Crystal  Method  Remark  Result
Fm-3m SrO(100) on I4/mmm Ba4As2O(001)  r²SCAN+rVV10 with HSE06 band edges  -  Ev(SrO) - Ev(Ba4As2O) -2.28 eV; Ec(SrO) - Ec(Ba4As2O) 1.36 eV
cubic CdSe(100)/tetragonal CdSnAs2(100) heterointerface, coincidence cell 3  r²SCAN+rVV10 with HSE06 band edges  not checked against measurements  Ev(CdSe) - Ev(CdSnAs2) -1.20 eV; Ec(CdSe) - Ec(CdSnAs2) 0.00 eV